CdGa4O7 (C2/c)
functional: MACE-MPA-0 (machine-learned potential)
volume of the unit cell (48 atoms): 664.5 Å³